1. ZnAlAsSe in R3m, 300 K: r²SCAN frequency at 50% cumulative lattice thermal conductivity 57 1/cm, frequency at 90% cumulative lattice thermal conductivity 122 1/cm
2. V2CrIr2CuAl2 in P-4m2: r²SCAN d_NN(V–Cr) 2.54 Å, d_NN(V–Ir) 2.54 Å, d_NN(Cu–Al) 2.55 Å, d_NN(Ir–Al) 2.55 Å
3. Ir₃Si₄ in Pnma, 300 K: r²SCAN cutoff frequency for 50% of the phonon heat transport in 100 nm grains 79 1/cm, cutoff frequency for 90% of the phonon heat transport in 100 nm grains 150 1/cm
4. KCe(SO₄)₂ in P1̄: r2SCAN+U distance to the convex hull 0.0 meV/atom, ρ 3.84 g cm⁻³